Calculated properties

r2SCAN shifted to the HSE06 gap gives KNaMgH4 (Cmcm) a direct-transition absorption onset at α = 1 × 10⁴ cm⁻¹ of 4.70 eV, a calculated onset–gap separation (E_onset − E_gap) of 0.25 eV, a direct-transition absorption onset at α = 10 × 10⁴ cm⁻¹ of 4.95 eV, a direct contribution to the absorption coefficient at 589 nm of 0.00 per μm and a theoretical maximum power conversion efficiency of a 0.5 μm thick solar cell from direct absorption of 0.0 %. r2SCAN shifted to the HSE06 gap gives CsRbTc2O8 (R-3m) a direct-transition absorption onset at α = 1 × 10⁴ cm⁻¹ of 5.20 eV, a calculated onset–gap separation (E_onset − E_gap) of 0.13 eV, a direct-transition absorption onset at α = 10 × 10⁴ cm⁻¹ of 5.20 eV, a direct contribution to the absorption coefficient at 589 nm of 0.00 per μm and a theoretical maximum power conversion efficiency of a 0.5 μm thick solar cell from direct absorption of 0.0 %.